| crystal | symmetry | case | theory | mean relative phonon linewidth at 300 K (r2SCAN+U) [%] | wave-like tunneling fraction of the lattice thermal conductivity at 300 K from the Boltzmann transport equation with r2SCAN+U [%] |
|---|---|---|---|---|---|
| ordered Ni2Sn0.5Ge0.5O4 | Immm | temperature: 300 | Boltzmann equation in r2SCAN+U | 2.1 | 3.64 |